DFT results

orthorhombic Y2FeIr2 in No. 71; DFT (r2SCAN); energy above hull 2 meV/atom; cohesive energy 6.14 eV/atom; states at Fermi level 0.60 per eV per atom; unenhanced Sommerfeld coefficient 7.05 mJ/(mol K²); density 10.38 g/cm³; formation energy with spin-orbit coupling -0.703 eV/atom
tetragonal Ba2CaPd3Sb4 in No. 115; r2SCAN+rVV10; energy above hull 67 meV/atom; cohesive energy 4.04 eV/atom; states at Fermi level 0.42 per eV per atom; unenhanced Sommerfeld coefficient 10.0 mJ/(mol K²); density 7.06 g/cm³; formation energy with spin-orbit coupling -0.918 eV/atom